Calculations on the magnesium nickel germanide MgNi2Ge in P63/mmc with r2SCAN yield a mean atoms-in-molecules (AIM) charge on Mg of 1.61 e, a mean atoms-in-molecules (AIM) charge on Ni of -0.68 e and a mean atoms-in-molecules (AIM) charge on Ge of -0.24 e.